1. PdSiTe (space group F-43m): PBEsol+DMFT electronic heat capacity coefficient γ 0.681 mJ/(mol K²)